Calculated properties

r2SCAN predicts that rhombohedral Ni2GaAl4 (No. 166) has a real part of the dielectric function at 633 nm of -6.3 and an imaginary part of the dielectric constant at a wavelength of 633 nm of 9.2.

r2SCAN gives ScHfRh2 (P4/mmm) a real part of the dielectric function at 633 nm of -2.5 and an imaginary part of the dielectric constant at a wavelength of 633 nm of 9.9.

r2SCAN gives FeB2 (P63/mmc) a real part of the dielectric function at 633 nm of 12 and an imaginary part of the dielectric constant at a wavelength of 633 nm of 19.

r2SCAN gives monoclinic La8CuAu2 (No. 12) a real part of the dielectric function at 633 nm of -13 and an imaginary part of the dielectric constant at a wavelength of 633 nm of 23.